First-principles data

| formula | space group | method | result |
|---|---|---|---|
| W4Se3S3Te2 | P1 | SevenNet-0+D3(BJ) (machine-learned potential) | unit cell volume 243.3 Å³; number of formula units Z 1; volume per atom 20.27 Å³ |
| Mo2GaC | R-3m | DFT-PBEsol | cell volume (hexagonal axes, 12 atoms) 158.7 Å³; volume per atom 13.22 Å³ |
| Mg(ClO3)2·2H2O | P21/c, No. 14 | r2SCAN+rVV10 | volume of the conventional unit cell 321.6 Å³; number of atoms in the cell 30 |
| MgCdIn2 | F-43m, No. 216 | r2SCAN+rVV10 | cell volume V 377.3 Å³; number of formula units Z 4 |
| Mg2SiS4 | Fd-3m | DFT (r2SCAN) | unit-cell volume (Z = 8) 1051 Å³ |
| Pb2Sn2SeTe3 | C2/m | DFT (r2SCAN) | cell volume 515.3 Å³; number of atoms in the cell 16 |
| LiV7O12 | C2/m, No. 12 | PBE+U | unit cell volume (Z = 2) 424.8 Å³ |
| MgYTeSe | Cm, No. 8 | DFT (r2SCAN) | unit cell volume (8 atoms) 200.3 Å³ |